Simulation summary

Ag1 P3 Sr2 Zn2 (P6_3mc) by r2SCAN meta-GGA → unit cell volume 350.9 Å³, number of atoms in the cell 16
PtTe2 (P-3m1) by DFT-LDA → unit cell volume (Z = 1) 71.71 Å³
B1 Ba1 N3 Sr2 (P4/mmm) by WC → unit cell volume (Z = 1) 130.7 Å³
ordered In0.6Al0.4N (I-4m2) by AM05 → unit cell volume 269.5 Å³, number of atoms in the cell 20, volume per atom 13.48 Å³
Au2 Mn1 (C2/m) by DFT (PBEsol) → unit cell volume (Z = 2) 96.00 Å³
TaNbCN (Cm) by DFT (PBEsol) → unit cell volume (24 atoms) 256.3 Å³, volume per atom 10.68 Å³
NaMn2N3 (C2/m) by r2SCAN meta-GGA → unit cell volume 223.9 Å³, number of atoms in the cell 24, volume per atom 9.330 Å³
Ge6 Os7 Sc4 (Im-3m) by DFT (PBEsol) → unit cell volume (Z = 2) 529.0 Å³